First-principles data

According to r2SCAN+rVV10, Ca1 Cs2 Pa1 Se4 (P2/m) has a total magnetic moment of 0.00 μB per formula unit.
According to BEEF-vdW, fct FePt has a magnetic moment per formula unit of 3.32 μB.
According to DFT-r2SCAN, I5 Li1 Zn1 (P2) has a total magnetic moment of 0.00 μB per formula unit.
According to DFT-r2SCAN, Cr1 F12 Mg3 V2 (P-1) has a total spin moment of 0.00 μB per formula unit.
According to DFT-r2SCAN, Cu4 Lu3 Sn4 (Immm) has a net magnetic moment of 0.00 μB per formula unit.
According to r2SCAN+U, Li1 Ni2 O8 Si2 Ti1 (Pc) has a net magnetic moment per formula unit of 0.00 μB.
According to r2SCAN+rVV10, Br1 Mn1 Sb1 Se2 (Pnma) has a total spin moment of 0.00 μB per formula unit.
At the HSEsol level, Br3 Sb1 Sr3 (Pm-3m) shows a total spin moment per formula unit of 0.00 μB.
According to r2SCAN+rVV10, Ba1 Bi2 Pd2 (P4/nmm) has a total spin moment per formula unit of 0.00 μB.
According to DFT-r2SCAN, HgPt4Te3 (P-3m1) has a net magnetic moment of 0.00 μB/formula unit.
At the revPBE+D3 level, B6 Ce1 (Pm-3m) (remark: in its own antiferromagnetic order) shows a magnetic moment of 0.00 μB per formula unit.
At the DFT-r2SCAN level, RbH2PO4 (P21) shows a total magnetic moment of 0.00 μB per formula unit.
According to DFT-r2SCAN, MgCoNi12Si11 (Pmm2) (remark: the magnetic order is undecided) has a magnetic moment per formula unit of 0.78 μB.
According to r2SCAN+U, Ba2 O9 Ti3 V2 (Amm2) (remark: the magnetic order is undecided) has a net moment of 0.90 μB/formula unit.
At the DFT-r2SCAN level, Ir4 Sr1 Y1 (F-43m) shows a magnetic moment of 0.00 μB per formula unit.
At the DFT-r2SCAN level, Ge8 Pt7 Sc16 (P1) shows a magnetic moment per formula unit of 0.97 μB.